When Rb$_3$FeCl$_5$ in I422 is calculated with r2SCAN+U+rVV10 shifted to the HSE06 gap, the zero-frequency electronic refractive index is 1.64, the electronic dielectric constant is 2.70, the real refractive index (589 nm) is 1.66, the long-wavelength birefringence is 0.009, the birefringence Δn at 589 nm is 0.010 and the V$_d$ is 41. When Sc3GeS2 in Immm is calculated with DFT-r2SCAN, the vib. free energy (50 K) is 40 meV atom⁻¹, the vib. free energy (100 K) is 38 meV atom⁻¹, the vib. free energy (200 K) is 25 meV atom⁻¹, the vib. free energy (298 K) is 2 meV atom⁻¹, the vib. free energy (600 K) is -110 meV atom⁻¹ and the vib. free energy (1000 K) is -317 meV atom⁻¹. When cubic NaBr (100) grown on cubic GeTe (100) is calculated with r2SCAN+rVV10, the interfacial work of separation is 0.369 J/m^2, the minimum interfacial distance is 3.25 Å and the interfacial dipole energy is -0.363 eV. When K$_4$AtO$_6$ in R$\bar{3}$c is calculated with DFT-r2SCAN, the absolute value of the spin moment μ$_S$ at the O site (SOC included) is 0.16 μB and the total spin moment (SOC included) is 1.00 μB per formula unit. We ran DFT-HSE06 on AgCuF$_4$ in P2$_1$ and found that its theoretical energy band gap is 2.59 eV. When the ($\mathrm{In_{Ga}}$–$\mathrm{N_{O}}$) defect complex in monoclinic Ga$_2$O$_3$ is calculated with PBE0 (remark: In_Ga–N_O(+5) can rearrange into a lower defect; the host may rearrange around In_Ga–N_O(+5); In_Ga–N_O(+5) may not be converged; In_Ga–N_O(+4) can rearrange into a lower defect; In_Ga–N_O(+4) has rearranged away from the named sites; In_Ga–N_O(+4) may not be converged; the host may rearrange around In_Ga–N_O(+4)), the (5+/4+) charge transition level above the VBM is 0.76 eV. We ran DFT-r2SCAN on RbEr$_2$Cu$_3$S$_5$ in Cmcm and found that its vib. free energy (50 K) is 30 meV atom⁻¹, its vib. free energy (100 K) is 26 meV atom⁻¹, its vib. free energy (200 K) is 4 meV atom⁻¹, its vib. free energy (298 K) is -27 meV atom⁻¹, its vib. free energy (600 K) is -168 meV atom⁻¹ and its vib. free energy (1000 K) is -413 meV atom⁻¹. We ran Boltzmann equation in r2SCAN on SrHg$_2$F$_8$ in I$\bar{4}$ (temperature: 300) (remark: without scattering by spins) and found that its isotropic average of the lattice thermal conductivity at 300 K at the r2SCAN level is 0.577 W m⁻¹ K⁻¹, its minimum over directions of the lattice thermal conductivity κ$_l$ at 300 K from r2SCAN Boltzmann transport is 0.49 W m⁻¹ K⁻¹ and its κ$_L$,max/κ$_L$,min at 300 K (r2SCAN, BTE) is 1.26.